DFT results

## polar orthorhombic hafnium dioxide [#29]
CHGNet 0.3.0+D3(BJ) (machine-learned potential) results
unit cell volume: 133.2 Å³
number of atoms in the cell: 12

## ordered Sn₀.₂₅Si₀.₂₅Ge₀.₅ [#156]
PBEsol+SOC results
unit-cell volume: 100.0 Å³
number of atoms in the cell: 4
volume per atom: 25.01 Å³